Simulation summary

| Formula | Space group | Case | Theory | Result |
|---|---|---|---|---|
| Fe3Co3Rh2 | Amm2 | transition: Curie | r²SCAN linear response | mean-field T$_C$ from linear-response exchange parameters 2332 K; linear-response Curie–Weiss temperature Θ$_{CW}$ 2193 K; magnon band width W$_{mag}$ (linear-response method) 757 meV; spin-wave stiffness D from linear response 678 meV Å² |
| N$_4$Pr$_2$Pu | Pbam, no. 55 | - | DFT-r2SCAN | Pu–N nearest-neighbor distance 1.97 angstrom; Pr–N nearest-neighbor distance 2.46 angstrom |